Calculated properties

Task: estimate the r²SCAN result for Ca4Ta6O19 (space group I23, #197).
Answer: incompressibility 103 GPa

Q: What does r²SCAN give for LaPd5 on diamond(001)?
A: The interface energy per unit area is 4.11 J/m^2.

Q: What does HSE give for FeNi (space group C2/m)?
A: The computed band-gap energy is 0.00 eV.

Q: What does r²SCAN give for Sr3Cu8Sn4 (space group P6_3mc, #186)?
A: The stiffness coefficient c11 is 119 GPa, the stiffness coefficient c12 is 46.4 GPa, the stiffness coefficient c13 is 44.0 GPa, the stiffness coefficient c33 is 108 GPa and the stiffness coefficient c44 is 33.8 GPa.

Q: What does HSE06 + SOC give for the Al0.5Ga0.5As0.6875Sb0.3125–AlAsSb (31.25% Sb) heterointerface, coherently strained to (001)-oriented AlAs0.6875Sb0.3125?
A: The barrier height for electrons going from Al0.5Ga0.5As0.6875Sb0.3125 to AlAs0.6875Sb0.3125 is -0.100 eV, the barrier height for holes going from Al0.5Ga0.5As0.6875Sb0.3125 to AlAs0.6875Sb0.3125 is 0.242 eV, the computed energy gap of Al0.5Ga0.5As0.6875Sb0.3125 is 1.457 eV and the computed energy gap of AlAs0.6875Sb0.3125 is 1.599 eV.

Task: estimate the HSE result for BaCaZn2Ag2 (space group P-3m1, #164) (remark: without LO-TO splitting).
Answer: highest optical phonon frequency at Γ 175 cm-1

Task: estimate the r2SCAN+rVV10 result for Fm-3m HoTe(100) on P21/m V2O5(001).
Answer: minimum interfacial distance 2.10 Å and interface dipole -3.89 eV

Q: What does r2SCAN + SOC give for holes in the valence band of DyCuOSe (space group P4/nmm, #129)?
A: The thermopower at 600 K for a doping level of 1e+18 cm⁻³ is 666 μV/K, the thermopower at 600 K for a doping level of 1e+19 cm⁻³ is 468 μV/K, the thermopower at 600 K for a doping level of 1e+20 cm⁻³ is 279 μV/K and the thermopower at 600 K for a doping level of 1e+21 cm⁻³ is 120 μV/K.

Q: What does r²SCAN give for WPd6Cu5 (space group Cmmm, #65)?
A: The real dielectric function ε1(633 nm) is -9.4 and the imaginary part of the relative permittivity at 633 nm is 39.

Task: estimate the r2SCAN+rVV10 result for Sr2GeS4 (space group P21/m).
Answer: distance between the nearest germanium and sulfur atoms 2.20 Å and distance between the nearest strontium and sulfur atoms 2.97 Å

Task: estimate the r2SCAN+D3(BJ) result for Hf3Se2 (space group I4/mmm, #139) (+1% uniaxial strain along [110]).
Answer: softest optical mode frequency at q = 0 (negative if unstable) 72.23 cm-1

Q: What does r2SCAN+U give for TbCrO3 (space group Pnma)?
A: The root-mean-square displacement of Tb along one axis at 0 K is 0.030 Å, the root-mean-square displacement of Cr along one axis at 0 K is 0.034 Å and the root-mean-square displacement of O along one axis at 0 K is 0.052 Å.

Task: estimate the r2SCAN with HSE06 band edges result for a C-for-P substitution (C_P) in NaP (space group P2_12_12_1, #19) (site 4a at 0.11 0.56 0.53).
Answer: trap level Et − Ev (+/0) 0.45 eV, donor ionization energy (+/0) 1.10 eV, acceptor ionization energy (0/-) 0.90 eV and trap depth Ec − Et (0/-) 0.65 eV

Task: estimate the r2SCAN+rVV10 result for KZnSnTe3 (space group P2_1/m, #11).
Answer: plasma energy 1.90 eV, square root of the mean-square Fermi velocity 4.01 ×10⁵ m/s, interconnect figure of merit ρλ 55.4 ×10⁻¹⁶ Ω m², minimum plasma energy ħω_p 0.51 eV, largest principal plasma frequency 3.15 eV and ρ0λ along the best axis 20.0 ×10⁻¹⁶ Ω m²

Q: What does r2SCAN+rVV10 give for KPaTe2Cl (space group P2_1/m, #11)?
A: The mean atomic volume is 37.2 Å³/atom.

Q: What does HSE give for MgCd2BeSSe3 (space group Pm)?
A: The computed minimum direct band gap is 2.103 eV.

Q: What does r²SCAN give for Y2Ir3PdGe4 (space group P-4m2)?
A: The 450 nm reflectance is 40 %, the 550 nm reflectance is 50 %, the 633 nm reflectance is 56 % and the 650 nm reflectance is 58 %.

Task: estimate the r2SCAN+rVV10 result for C13H17ClN4O3 (space group P-1, #2).
Answer: electron effective mass m* 6.20 m0

Task: estimate the HSE result for Li2Tl2NiF6 (space group R-3m).
Answer: size of the largest magnetic moment inside any nickel atomic sphere 1.77 Bohr magnetons

Task: estimate the GGA-PBEsol result for the (101) facet of Mg2TiAu3 (space group P4/mmm, #123) (9.1 Å film).
Answer: electron work function 3.99 eV

Task: estimate the r2SCAN shifted to the HSE06 gap result for K2Be2O3 (space group P2_1/c, #14).
Answer: direct absorption edge (α = 1 μm⁻¹) 5.92 eV, computed absorption onset energy minus bandgap 0.81 eV, direct absorption edge (α = 10 μm⁻¹) 6.98 eV, absorption coefficient at 589 nm from direct transitions 0.00 per μm and ideal PCE at 0.5 μm absorber thickness (direct transitions only) 0.0 %

Q: What does r2SCAN+rVV10 give for RaAl2Se4 (space group I422)?
A: The mean atomic volume is 29.8 Å³/atom.

Q: What does GGA-PBEsol give for V8Ru (space group I4/mmm, #139)?
A: The formation energy from the elements is -0.16 eV per atom.

Q: What does r2SCAN+rVV10 with HSE06 band edges give for a Cr(110) coating on MgTiO3(10−14)?
A: The φBn is 0.990 eV.